DFT results

Calculations on Sc2InTe4 (Cmcm) with HSE yield a calculated band gap in the presence of spin-orbit coupling of 0.00 eV. With r²SCAN, we obtain for TaNb14Pt (Cmmm) a calculated band gap in the presence of spin-orbit coupling of 0.00 eV.